Computed values

Pb2Ti3O8 (C2/m)
functional: QSGW with the vertex
band gap by QSGW with the vertex: 3.43 eV
least direct gap by QSGW with the vertex: 3.59 eV